First-principles data

At the PET-MAD-S 1.6 (machine-learned potential) level, TiRhCu2 (P4/mmm) shows a conventional cell volume of 52.35 Å³ and a number of atoms in the cell of 4.
According to PBE, Y3TlZnP4 (P-43m) has a volume of the conventional unit cell of 272.0 Å³ and a number of formula units Z of 1.
At the r2SCAN+rVV10 level, RuVTe3 (P2_1/m) shows a unit cell volume (10 atoms) of 252.6 Å³ and a volume per atom of 25.26 Å³.
At the r²SCAN level, ZrNbMo14 (Cmmm) shows a cell volume (Z = 2) of 514.9 Å³.
At the PBEsol level, Li2YBiTe4 (P2/m) shows a cell volume V (8 atoms) of 224.5 Å³ and a volume per atom of 28.06 Å³.
According to PET-OMat-S (machine-learned potential), In4Al4N5P3 (Pm) has a cell volume (Z = 1) of 266.5 Å³ and a volume per atom of 16.65 Å³.
At the HISS level, C4H14I2CoN2O6 (P2_1/c) shows a volume of the unit cell of 763.1 Å³ and a number of atoms in the cell of 58.
According to PBE, TbCo2P2 (P4/nmm) has a unit cell volume (Z = 2) of 139.4 Å³ and a volume per atom of 13.94 Å³.
According to PBEsol, MgCd2ZnO4 (Pmmm) has a unit cell volume (8 atoms) of 92.03 Å³.
At the PBE level, Sn2GeSi3N8 (Pm) shows a cell volume V of 179.4 Å³ and a number of formula units Z of 1.
At the MACE-MPA-0 (machine-learned potential) level, TlPtBiO6 (P312) shows a volume of the unit cell (Z = 1) of 126.2 Å³.
At the r²SCAN level, PtGe (P63/mmc) shows a unit cell volume (4 atoms) of 68.52 Å³ and a volume per atom of 17.13 Å³.
At the PBEsol level, MgYCu4 (F-43m) shows a conventional cell volume (24 atoms) of 361.0 Å³.
According to r²SCAN, fluorite-type gold dialuminide has a conventional cell volume of 217.1 Å³ and a number of atoms in the cell of 12.
According to PBEsol, LuIr2Be2 (I4/mmm) has a cell volume V of 143.3 Å³ and a number of atoms in the cell of 10.
At the SevenNet-l3i5 (machine-learned potential) level, ordered Rb0.5Na0.5H (Amm2) shows a volume of the unit cell of 521.9 Å³ and a number of atoms in the cell of 24.
According to BEEF-vdW, Ga4PAsSb2 (I-4) has a cell volume V of 419.6 Å³ and a number of formula units Z of 2.
According to MACE-MPA-0 (machine-learned potential), AuCuSn2 (P-3m1) has a volume of the unit cell of 86.10 Å³, a number of formula units Z of 1 and a volume per atom of 21.52 Å³.
At the MACE-MPA-0 (machine-learned potential) level, In4As2PSb (I-4) shows a unit cell volume of 484.8 Å³, a number of formula units Z of 2 and a volume per atom of 30.30 Å³.
According to r²SCAN, LiAgSr2Te2F2 (P-4m2) has a cell volume V of 179.6 Å³, a number of formula units Z of 1 and a volume per atom of 22.46 Å³.
At the r2SCAN+rVV10 level, Cs2ScInTe4 (Fddd) shows a unit cell volume of 2772 Å³ and a number of formula units Z of 8.
At the r²SCAN level, Sn3Cd3SSe5 (P3m1) shows a cell volume (Z = 1) of 385.7 Å³.
According to r2SCAN0, Ca16Zr15SnO48 (P-1) has a unit cell volume of 1016 Å³ and a number of formula units Z of 1.
At the HSE06 level, Na2ScPSe2S2 (P2/m) shows a volume of the unit cell (Z = 1) of 166.7 Å³.
According to r²SCAN, K4InIBr4 (I4/m) has a cell volume (20 atoms) of 756.0 Å³ and a volume per atom of 37.80 Å³.
At the LDA level, Li4IrCu (I422) shows a volume of the conventional unit cell (12 atoms) of 174.5 Å³.
At the LDA level, MnS6F2 (C2/m) (remark: not the ground state) shows a cell volume V of 306.9 Å³ and a number of formula units Z of 2.
According to PBEsol, VFeP (F-43m) has a unit-cell volume (Z = 4) of 148.8 Å³.
According to HSE06, LiInSi2N4 (Pc) has a volume of the unit cell (Z = 2) of 172.6 Å³.
At the r2SCAN+rVV10 level, ZnInGaSe4 (I-4) shows a conventional cell volume (14 atoms) of 352.0 Å³.
At the PBE level, Sc2Ir6B3 (R-3m) shows a volume of the unit cell (hexagonal axes) of 473.6 Å³, a number of atoms in the cell of 33 and a volume per atom of 14.35 Å³.
At the PET-OMAD-S+D3(BJ) (machine-learned potential) level, K2CaTe2 (Ibam) shows a unit-cell volume of 776.3 Å³ and a number of formula units Z of 4.